{"formula": "MgSnN2", "sg": "R3m", "xc": "DFT-LDA", "volume of the conventional unit cell (hexagonal axes, Z = 3) [Å³]": 164.6, "volume per atom [Å³]": 13.72}